Task: estimate the HSE06 with spin–orbit coupling result for tetragonal Pt5AlP [P4/mmm].
Answer: S_undoped(300 K) with DOS scattering 5 μV/K, S_undoped(600 K) with DOS scattering 6 μV/K and S_undoped(900 K) with DOS scattering 8 μV/K

Task: estimate the r2SCAN+rVV10 result for monoclinic AlGeBr5 [Cc].
Answer: E above hull 51 meV/atom, cohesive energy 3.08 eV per atom and ρ 3.57 g/cm3

Task: estimate the rev-vdW-DF2 result for Sn2TiSe3Te3 [Cm].
Answer: heat of formation -0.42 eV per atom

Q: What does r2SCAN give for tetragonal TiPd2Cu [P4/mmm]?
A: The wavelength of the dip in reflectivity is 530 nm and the minimum reflectance of the dip is 50 %.

Q: What does r2SCAN+rVV10 give for a neutral Se vacancy defect in tetragonal barium triselenide [P-421m] (site 2c at 0 0.5 0.17, Se-rich)?
A: The net magnetic moment change Δμ is 0.0 Bohr magnetons.

Q: What does r2SCAN give for tetragonal Hf3CB2 [I4/mmm]?
A: The ρ(300 K) is 9.2 μΩ cm.

Q: What does r2SCAN+rVV10 with HSE06 band edges give for Sr2Ta2O7 (010) [Cmcm] grown on LiF (100) [Fm-3m]?
A: The valence band lineup (film measured from the substrate) is 2.36 eV and the conduction band lineup (film measured from the substrate) is -5.14 eV.

Q: What does r2SCAN+rVV10 give for SiTeI [C2/m]?
A: The E above hull is 25 meV/atom, the cohesive energy is 3.13 eV per atom, the ρ is 4.43 g/cm3 and the formation enthalpy with spin-orbit coupling is -0.193 eV per atom.

Task: estimate the r2SCAN result for orthorhombic Hf3WN6 [Ibca].
Answer: heat of formation -1.45 eV per atom

Task: estimate the an optimally tuned hybrid with spin-orbit coupling result for PbY4Ti3O14 [R-3m].
Answer: computed VBM–CBM gap 4.49 eV

Task: estimate the PET-OMat-S (machine-learned potential) result for tetragonal LaMnFeSi2 [I-4m2].
Answer: frequency of the lowest Γ-point optical mode (negative values denote imaginary frequencies) 147.0 1/cm

Q: What does r2SCAN give for Be2PN3 [Cmc21]?
A: The shear modulus is 195 GPa, the E is 456 GPa, the Poisson's ratio is 0.17, the ρ is 3.23 g/cm3, the bulk modulus B is 231 GPa and the universal anisotropy index A^U is 0.10.

Task: estimate the r2SCAN result for monoclinic Ba2SrMoO6 [P21/c].
Answer: electron occupation of the 5p subshell per barium atom 5.9, occupied Ba 5p band center relative to the valence band maximum -10.70 eV, electron occupation of the 4d subshell per molybdenum atom 3.3, occupied Mo 4d band center relative to the valence band maximum -3.71 eV, electron occupation of the 2p subshell per oxygen atom 5.1 and occupied O 2p band center relative to the valence band maximum -1.60 eV

Q: What does r2SCAN+rVV10 give for monoclinic CsHf20HTe8 [Pm] (no spin)?
A: The volume is 27.6 A^3/atom.

Q: What does r2SCAN+rVV10 give for orthorhombic Cs2HgCl [Cmcm]?
A: The color coordinate L* is 40, the CIE a* is 15, the b* value is 16 and the C* is 22.

Task: estimate the PBEsol+DMFT result for orthorhombic Hf3TiN4 [Pmmm].
Answer: computed VBM–CBM gap 0.00 eV

Q: What does r2SCAN+U, quasi-harmonic to first order give for Ruddlesden-Popper Sr3Fe2O6?
A: The coefficient of linear thermal expansion (CLTE) in the c direction at 300 K from r2SCAN with a Hubbard U correction is 13.6 ppm/K.
Experiment gives it a linear thermal expansion coefficient of 20 10⁻⁶/K (Ruddlesden-Popper, 298 to 1173 K, oxygen-excess).

Task: estimate the r2SCAN result for tetragonal BaZnGaAl2 [I4mm].
Answer: Fermi-level DOS projected onto Ba 5d orbitals (per eV per Ba atom) 0.49, Fermi-level DOS projected onto Zn 3d orbitals (per eV per Zn atom) 0.014, Fermi-level DOS projected onto Ga 4s orbitals (per eV per Ga atom) 0.013, Fermi-level DOS projected onto Ga 4p orbitals (per eV per Ga atom) 0.38 and Fermi-level DOS projected onto Al 3p orbitals (per eV per Al atom) 0.33

Task: estimate the r2SCAN result for tetragonal La2NiPt3Sb4 [P-4m2].
Answer: heat of formation -0.91 eV per atom

Q: What does r2SCAN with HSE06 band edges give for Mg vacancy in Mg5SeS4 [I4/mmm] (site 2a at 0 0 0)?
A: The full width at half maximum of the emission band at 300 K for electron capture at charge -1 is 0.42 eV.

Task: estimate the r2SCAN with HSE06's shift result for glassy GeTeSe (atomic ratio Ge:Te:Se = 43:17:40) (remark: a learned potential made the glass).
Answer: n (λ = 1550 nm) 3.330

Task: estimate the r2SCAN result for ZrCo2Ni [P4/mmm].
Answer: volume 13.0 A^3/atom

Q: What does r2SCAN+rVV10 give for RbSr2PuBr8 [P2/m]?
A: The nearest-neighbour Pu–Br distance is 2.86 angstrom, the nearest-neighbour Sr–Br distance is 2.99 angstrom and the nearest-neighbour Rb–Br distance is 3.23 angstrom.

Q: What does r2SCAN+U give for the (01-15) surface of Sr3Mn2O8 [R-3m] (ending in O over 2 O)?
A: The filled surface-state position with respect to the VB maximum is 0.21 eV and the isotropic surface stress f (tensile positive) is 1.1 N/m.